Computed values

We ran r²SCAN+rVV10 on Sc3AsTe3 (No. 176) (at 300 kelvin) and found that its 100 × F_cubic/F_harmonic at classical thermal displacements is 19, its percentage contribution of four-phonon processes to the scattering of heat-carrying phonons is 3 and its 100 × κ_C/(κ_P + κ_C) is 4.

We ran r²SCAN+rVV10 on ordered Mg0.75Cd0.25Br2 (No. 166) and found that its mean net atomic charge of Mg from Bader analysis is 1.71 e, its mean net atomic charge of Cd from Bader analysis is 1.08 e and its mean net atomic charge of Br from Bader analysis is -0.78 e.

When cubic strontium tin oxide (No. 221) is calculated with G0W0 from r²SCAN (with r²SCAN's spin-orbit coupling added), the computed spin-orbit-corrected G0W0 minimum direct gap is 4.61 eV and the computed G₀W₀+SOC gap difference E_g(direct) − E_g(fundamental) is 0.80 eV.

We ran HSE06 on a hydrogen–vacancy defect pair (H_{i}–V_{O}) in cubic yttrium sesquioxide (remark: the atom fills the vacancy) and found that its trap level E_t − E_v (3+/+) is 1.95 eV, its trap depth E_c − E_t (3+/+) is 3.71 eV, its trap level E_t − E_v (+/-) is 4.87 eV and its trap depth E_c − E_t (+/-) is 0.78 eV.

We ran r²SCAN+rVV10 on ZnIn2Se2S2 (No. 1) (at 300 kelvin) and found that its a-axis κ_ph within one 100 nm crystallite is 2.8 W/(m·K), its lattice contribution to the thermal conductivity along b within one grain of size 100 nm is 3.1 W/(m·K) and its grain-interior phonon thermal conductivity parallel to c at 100 nm grain size is 3.4 W/(m·K).

When Na3Cr2US6 (C2/m) is calculated with r²SCAN, the Fermi-level DOS including spin-orbit effects is 0.11 per eV per atom.

We ran HSE06+SOC on hole-type charge carriers in Ba2CdAs2 (No. 36) and found that its peak relaxation-time-normalized power factor at 300 K with S at least 100 μV K⁻¹ in absolute value is 3.8 ×10¹⁰ W/(m K² s).

When CaBi2Se4 (No. 63) is calculated with r²SCAN+rVV10, the electron mass parallel to the a-axis is 0.13 m0, the effective mass of electrons along the crystallographic b axis is 0.23 m0 and the conduction-band effective mass along c is 0.83 m0.